Simulation summary

crystal & symmetry & theory & result \\
\hline
Ca₄SbS₂Cl & I4/mmm & HSE06 & volume of the conventional unit cell (16 atoms) 419.7 Å³ \\
BiMn₂O₆ & P-31m & r²SCAN & conventional cell volume 100.1 Å³; number of atoms in the cell 9; volume per atom 11.12 Å³ \\